DFT results

| formula | space group | theory | energy of the next band above the CBM at the same k-point, relative to the CBM [eV] | minimum VB1–VB2 splitting over states near the VBM [eV] | smallest principal effective mass of holes [mₑ] | hole effective mass in the heaviest direction [mₑ] | magnitude of the exchange splitting of the valence band edge [eV] | splitting between the top two valence bands at the VBM [eV] |
|---|---|---|---|---|---|---|---|---|
| 2H-AuAlO2 | P63/mmc | DFT (r2SCAN) | 1.74 | 0.00 | 0.72 | 3.39 | 0.00 | 0.21 |